Computed values

| Formula | Space group | Case | Theory | Remark | Energy of formation [eV per atom] |
|---|---|---|---|---|---|
| SrSc2S4 | I422 | - | AM05 | doubtful: it includes the strain energy of another functional's geometry | -1.70 |
| Dy2MgTiO6 | R3m | - | DFT (r2SCAN) | - | -3.38 |
| Hg0.886Zn0.114Se | F-43m | random alloy | r2SCAN+rVV10 | - | -0.29 |
| CuAu-ordered copper aluminum selenide | P-4m2 | - | rSCAN | doubtful: it includes the strain energy of another functional's geometry | -0.75 |
| RbOsF6 | R-3m | - | vdW-DF2 | - | -2.48 |
| Mg2FeGe2 | C2/m | - | DFT (r2SCAN) | - | -0.11 |
| Ba2SrBi2 | P-3m1 | - | DFT (r2SCAN) | - | -1.11 |
| C21H12OTe2 | P2/c | - | HSE06+D3(BJ) | - | 0.09 |
| TlLu2CuS4 | Cmcm | - | DFT (r2SCAN) | - | -1.62 |
| ZrFe4P2 | P42/mnm | - | DFT (r2SCAN) | - | -0.62 |
| CaBi4S7 | Cm | - | r2SCAN+rVV10 | - | -0.77 |
| Rb2PaSb2S6 | C2/m | - | r2SCAN+rVV10 | - | -1.11 |